DFT results

| compound | symmetry | functional | mean interband ε2 from 800 to 2500 nm |
|---|---|---|---|
| MgIrPt2 | Cmmm | DFT (r2SCAN) | 36 |
| Al$_{4}$Au$_{2}$CaSi | No. 129 | DFT (r2SCAN) | 32 |